Calculated properties

- NaP (space group P212121), Si on P's site, site 4a at 0.15 0.18 0.12: r2SCAN with HSE06 band edges (+/0) CTL above the VBM 0.16 eV, donor ionization energy (+/0) 1.39 eV, acceptor ionization energy (0/-) 0.67 eV, (0/-) CTL below the CBM 0.88 eV
- CaBi2Ta2O9 (space group Cmc21), N on O's site, site 8b at 0.09 0.45 0.15: DFT-HSE06 (3+/2+) CTL above the VBM 0.34 eV, (3+/2+) CTL below the CBM 3.91 eV
- praseodymium indate perovskite, Pr interstitial (Prᵢ): r2SCAN with HSE06 band edges (remark: further charges may be stable; 4f levels left out) (2+/+) CTL above the VBM 3.04 eV, (2+/+) CTL below the CBM 1.17 eV, (+/0) CTL above the VBM 4.19 eV, donor ionization energy (+/0) 0.01 eV
- GeAt4O12 (space group P-1), interstitial At: r2SCAN with HSE06 band edges (5+/4+) CTL above the VBM 1.16 eV, (5+/4+) CTL below the CBM 2.15 eV